Simulation summary

double perovskite Sr2CuTeO6 by r2SCAN+U (remark: with a line 82% as strong at 366 cm⁻¹) => frequency ω of the phonon with the highest infrared intensity 649 cm^-1